{"formula": "HgAl3BiSb2Te", "sg": "Pmm2", "xc": "r2SCANh", "cell volume V [Å³]": 252.0, "number of atoms in the cell": 8, "volume per atom [Å³]": 31.50}
{"formula": "B1 BaSe", "xc": "DFT-r2SCAN", "cell volume V [Å³]": 293.6, "number of atoms in the cell": 8, "volume per atom [Å³]": 36.70}
{"formula": "K2MnO3", "sg": "Cmcm", "xc": "r2SCAN+U", "cell volume V [Å³]": 401.3, "number of atoms in the cell": 24, "volume per atom [Å³]": 16.72}
{"formula": "ordered BeCdZn0.5Hg0.5S3", "sg": "Cm", "xc": "BEEF-vdW", "cell volume V [Å³]": 513.4, "number of atoms in the cell": 24}
{"formula": "T′-La2CuO4", "xc": "DFT-PBEsol", "cell volume V (14 atoms) [Å³]": 196.5}
{"formula": "Co3Ni3Pt", "sg": "P63/m", "xc": "DFT-r2SCAN", "cell volume V [Å³]": 160.2, "number of atoms in the cell": 14}
{"formula": "InAl2Sb3", "sg": "Cm", "xc": "DFT-PBE", "cell volume V [Å³]": 386.3, "number of formula units Z": 2}
{"formula": "Sc3RuGa2Al3", "sg": "P-62m", "xc": "DFT-r2SCAN", "cell volume V [Å³]": 158.2, "number of atoms in the cell": 9}
{"formula": "Cs2Rb4O", "sg": "I4/mmm", "xc": "DFT-r2SCAN", "cell volume V (14 atoms) [Å³]": 1066}
{"formula": "beta-NaFeO2-type LiInSe2", "xc": "DFT-r2SCAN", "cell volume V (16 atoms) [Å³]": 422.6}
{"formula": "Pt2NiTe3", "sg": "C2/m", "xc": "DFT-PBEsol", "cell volume V [Å³]": 516.3, "number of atoms in the cell": 24}
{"formula": "NaNiO2", "sg": "Pmmn", "xc": "r2SCAN+rVV10", "cell volume V [Å³]": 77.52, "number of atoms in the cell": 8}
{"formula": "Hf2CN", "sg": "R-3m", "xc": "DFT-r2SCAN", "cell volume V (hexagonal axes, 12 atoms) [Å³]": 144.7}
{"formula": "MgMnGe", "sg": "P4/nmm", "xc": "SevenNet-0 (machine-learned potential)", "cell volume V [Å³]": 97.37, "number of formula units Z": 2}
{"formula": "Ni6TiSi2Ge2", "sg": "Amm2", "xc": "MACE-MPA-0 (machine-learned potential)", "cell volume V (22 atoms) [Å³]": 275.3}
{"formula": "MnFe", "sg": "P-3m1", "xc": "MEAM (force field)", "cell volume V [Å³]": 48.30, "number of formula units Z": 2}